Computed values

## LiAl3 (P63/mmc)
PBE results
unit cell volume: 131.4 Å³
number of formula units Z: 2

## Fe3O4 (P41)
r²SCAN+U results
unit cell volume: 300.7 Å³
number of atoms in the cell: 28
volume per atom: 10.74 Å³

## AlGaP2 (P-4m2, #115)
LDA results
unit cell volume: 80.32 Å³
number of formula units Z: 1

## Y3ScS4 (Pm-3m, #221)
revTPSS results
unit cell volume: 161.8 Å³
number of formula units Z: 1

## Mn2Ti2CSi2 (I4/mmm)
PBEsol results
unit cell volume (Z = 2): 173.0 Å³
volume per atom: 12.36 Å³

## SrPd2Ge2 (I4/mmm, #139)
PBEsol results
unit cell volume: 194.2 Å³
number of atoms in the cell: 10

## Ga2InN3 (P3m1, #156)
MACE-MPA-0 (machine-learned potential) results
unit cell volume: 78.20 Å³
number of formula units Z: 1

## In2AlP3 (I-4m2, #119)
GFN1-xTB (tight binding) results
unit cell volume (12 atoms): 294.7 Å³

## Li4La3SbO8 (I4mm, #107)
SevenNet-0 (machine-learned potential) results
unit cell volume: 457.8 Å³
number of atoms in the cell: 32

## PuI2F4 (P-1)
r²SCAN+rVV10 results
unit cell volume (7 atoms): 157.1 Å³

## KI (Fm-3m, #225)
PBEsol results
unit cell volume (Z = 4): 345.0 Å³

## ordered Ba0.5Sr0.5TiO3 (Amm2, #38)
SevenNet-l3i5+D3(BJ) (machine-learned potential) results
unit cell volume: 251.1 Å³
number of atoms in the cell: 20

## La2CoRuAl6 (Fm-3m, #225)
r²SCAN results
unit cell volume (40 atoms): 795.6 Å³

## ordered NbS0.75Se1.25 (P3m1, #156)
GFN1-xTB (tight binding) results
remark: doubtful: it relaxed to a cell whose proportions differ from the given one's by over 8%
unit cell volume: 203.2 Å³
number of atoms in the cell: 12

## ordered W0.5Mo0.5SSe (Pm, #6)
r²SCAN+D3(BJ) results
unit cell volume: 230.8 Å³
number of atoms in the cell: 12

## NiMnF8 (P-421m, #113)
r²SCAN+rVV10 results
unit cell volume (Z = 2): 216.8 Å³

## Mg5Cd (C2/m, #12)
PBE results
unit cell volume (24 atoms): 535.1 Å³

## TiC (P-6m2, #187)
MACE-MPA-0 (machine-learned potential) results
unit cell volume (Z = 1): 21.39 Å³

## Hf4InGaC2 (C2/m, #12)
r²SCAN results
unit cell volume: 540.0 Å³
number of formula units Z: 4
volume per atom: 16.87 Å³

## tetragonal LaOF
PBE results
unit cell volume: 97.81 Å³
number of formula units Z: 2

## PtNiRu2 (P4/mmm)
PBEsol results
unit cell volume: 52.46 Å³
number of formula units Z: 1

## CuZnO2 (Cm, #8)
PBE results
unit cell volume (16 atoms): 193.9 Å³

## Nb2VTe4 (P21/m, #11)
r²SCAN+rVV10 results
unit cell volume: 362.6 Å³
number of formula units Z: 2

## Cu3AsSe4 (P-43m)
PET-OMat-S (machine-learned potential) results
unit cell volume (Z = 1): 176.9 Å³

## MgCd3Te4 (I-42m, #121)
PBEsol results
unit cell volume: 543.2 Å³
number of formula units Z: 2

## ZrC (P63/mmc)
PBE results
unit cell volume: 51.86 Å³
number of atoms in the cell: 4

## GaAl2As3 (Immm, #71)
PBEsol results
unit cell volume: 220.6 Å³
number of atoms in the cell: 12

## SbO2 (Fm-3m, #225)
PBE+D3 results
unit cell volume: 146.8 Å³
number of atoms in the cell: 12

## Cu2SeCl (I-42d)
HSE06 results
unit cell volume: 335.7 Å³
number of formula units Z: 4
volume per atom: 20.98 Å³

## NaBaGdWO6 (F-43m)
r²SCAN results
unit cell volume: 585.6 Å³
number of atoms in the cell: 40

## half-Heusler TiNiSn
rSCAN results
unit cell volume (Z = 4): 205.0 Å³
volume per atom: 17.09 Å³

## MgBAsO5 (P3121, #152)
PBEsol results
unit cell volume (24 atoms): 248.0 Å³
volume per atom: 10.33 Å³